Calculated properties

formula, symmetry, case, functional, remark, result
Ga6AsSb5, R3, "neutral Sb vacancy (site 2 of 3), 24-atom cell, from the pure elements", r2SCAN+SOC, doubtful: it includes the strain energy of another functional's geometry, formation energy E_f 2.84 eV
amorphous As₄₂Se₅₈, -, -, r2SCAN+rVV10, a learned potential made the glass, Born effective charge averaged over As atoms 1.62 e; Born effective charge averaged over Se atoms -1.17 e
CaMgAg₄Al₂, R3̄m, -, r2SCAN, -, bare conduction-electron plasma energy Ep 6.58 eV; minimum Drude plasma frequency over polarization directions 5.75 eV; lowest plasmon frequency 8.66 eV; LSPR quality factor −ε′/ε″ (λ = 633 nm) 1.3; solar energy absorption of an opaque layer 26 %; luminous transmittance of a 10 nm thick film 37 %
GaAl3O6, Pc, no spin, r2SCAN, -, atomic volume 8.8 Å^3/atom
Ba2PtAuIn4, Amm2, -, r2SCAN, -, DOS at EF 0.52 per eV per atom
CdPb₂S₃, Immm, -, SevenNet-l3i5 (machine-learned potential), -, atomic volume 24.9 Å^3/atom
Ba₂Ga₃Bi₂, C2/m, -, r2SCAN+rVV10, -, wavelength of the dip in R(λ) 560 nm; dip reflectance 47 %
MnAg3S4, I-42m, -, PBEsol, -, bulk modulus K 72 GPa
KHg(SCN)₃, P2₁/m, -, r2SCAN, -, E_f -0.03 eV/atom
Ba₃Al₂S₆, C2/c, -, r2SCAN+rVV10 and r2SCAN, -, frequency of the strongest IR mode 485 1/cm; IR intensity of the most intense mode 736 km/mol; total infrared absorption intensity 4259 km/mol; highest infrared-active longitudinal optical mode frequency 521 1/cm
RuPt₄, I4/m, -, HSE06, -, min. optical phonon freq. at Γ (imag. as negative) 116.7 1/cm
Y₂ScIrGa₃Ge₂, Amm2, -, r2SCAN, "metallic, and in good metals electrons carry most of the heat", Pugh's ratio B/G 1.53; P-wave velocity VP 5.06 km/s; transverse elastic wave velocity vt 2.99 km/s; mean sound velocity vm 3.31 km/s; Debye characteristic temperature 370 K; minimum lattice contribution to the thermal conductivity 0.87 W/m-K